Task: estimate the HSE result for Cu3AsSe3S (R3m, no. 160) (at 1 GPa).
Answer: computed band gap 0.0 eV